Crystal  Symmetry  Method  Result
Sr$_2$ZrTiO$_6$  Fm$\bar{3}$m, cubic  PET-MAD-S 1.6 (machine-learned potential)  volume of the conventional unit cell 520.7 Å³; number of formula units Z 4
TiV3  Cmmm  DFT (r2SCAN)  unit cell volume 116.0 Å³; number of formula units Z 2; volume per atom 14.50 Å³
CuMg$_5$O$_6$  Pmma, orthorhombic  r2SCAN+U  cell volume (Z = 2) 224.2 Å³; volume per atom 9.340 Å³
InGa$_3$Sb$_4$  Pm$\bar{3}$m, cubic  SevenNet-0 (machine-learned potential)  conventional cell volume (8 atoms) 205.4 Å³; volume per atom 25.68 Å³
Ga3Se2S  P3m1  r2SCAN+D3(BJ)  conventional cell volume 281.0 Å³; number of atoms in the cell 12; volume per atom 23.41 Å³
åkermanite (dicalcium magnesium disilicate)  -  DFT (r2SCAN)  conventional cell volume (24 atoms) 305.7 Å³; volume per atom 12.74 Å³
YAgGe$_2$S$_4$  P2/m, monoclinic  DFT (LDA)  unit cell volume 154.8 Å³; number of atoms in the cell 8
Zr$_2$Ti$_2$As$_4$TeSe$_3$  C2, monoclinic  DFT (r2SCAN)  unit cell volume 479.9 Å³; number of formula units Z 2
Cs$_2$InGaTe$_4$  I$\bar{4}$2m, tetragonal  DFT (r2SCAN)  volume of the unit cell 629.8 Å³; number of formula units Z 2; volume per atom 39.36 Å³
PbSiGe$_2$  P3m1, trigonal  DFT-PBEsol  unit cell volume 207.0 Å³; number of formula units Z 2
cubic double perovskite barium zinc tungstate  -  DFT-PBE  unit cell volume 550.8 Å³; number of formula units Z 4; volume per atom 13.77 Å³
Ag$_2$FCl  R$\bar{3}$m, rhombohedral  PET-MAD-S 1.6 (machine-learned potential)  unit cell volume (hexagonal axes, Z = 3) 211.7 Å³
VWAsP  Pmn21  SevenNet-0 (machine-learned potential)  conventional cell volume (8 atoms) 122.9 Å³
CoAuCu$_3$In  P3m1, trigonal  HSEsol  unit cell volume (6 atoms) 84.16 Å³; volume per atom 14.03 Å³
Ca$_2$TiSe$_4$  P2/c, monoclinic  DFT (r2SCAN)  conventional cell volume (56 atoms) 1460 Å³
Mg4GeTe5  R-3m  r2SCAN+rVV10  unit cell volume (hexagonal axes, Z = 3) 788.7 Å³
Y$_3$RhSn$_2$  Pnma, orthorhombic  DFT (r2SCAN)  unit cell volume 627.1 Å³; number of formula units Z 4
Li$_2$MgZnBi$_2$  P$\bar{4}$m2, tetragonal  BEEF-vdW  unit cell volume 155.6 Å³; number of formula units Z 1
B2 MnPd  Pm$\bar{3}$m, cubic  DFT-PBEsol  volume of the conventional unit cell 28.37 Å³; number of formula units Z 1
MgAl$_2$GeO$_6$  R3, rhombohedral  AM05  unit cell volume (hexagonal axes, Z = 3) 274.8 Å³
CdScInSe$_4$  P222, orthorhombic  MACE-MPA-0 (machine-learned potential)  unit cell volume (7 atoms) 215.0 Å³
Ba$_3$Fe$_3$Se$_7$  P6$_3$mc, hexagonal  r2SCAN+rVV10  cell volume V (26 atoms) 749.3 Å³; volume per atom 28.82 Å³
Nb$_5$WC$_3$  P3m1, trigonal  hybrid DFT (HSE06)  unit cell volume 122.4 Å³; number of atoms in the cell 9
copper(II) metasilicate  Pmma, orthorhombic  DFT (r2SCAN)  unit cell volume (Z = 2) 116.6 Å³
Sr$_2$FeO$_3$I  Cm, monoclinic  r2SCAN+U  cell volume V (Z = 4) 597.5 Å³; volume per atom 21.34 Å³
MgHg$_3$  Imm2, orthorhombic  DFT (r2SCAN)  volume of the conventional unit cell (8 atoms) 189.2 Å³
Pt2NbS6  C2/m  rVV10  cell volume V (18 atoms) 371.9 Å³
ZrHfN$_2$  P4/mmm, tetragonal  optB88-vdW  unit cell volume 47.99 Å³; number of atoms in the cell 4
NdMnGeH  P4/nmm, tetragonal  DFT (r2SCAN)  volume of the conventional unit cell 133.6 Å³; number of atoms in the cell 8
Al$_4$AsN$_3$  P$\bar{4}$3m, cubic  MACE-MPA-0 (machine-learned potential)  unit-cell volume (Z = 1) 103.3 Å³
TaVMoRh  F-43m  DFT-PBEsol  conventional cell volume 237.1 Å³; number of formula units Z 4
Fe$_2$Co$_{13}$  P$\bar{1}$, triclinic  DFT (r2SCAN)  unit cell volume 164.2 Å³; number of formula units Z 1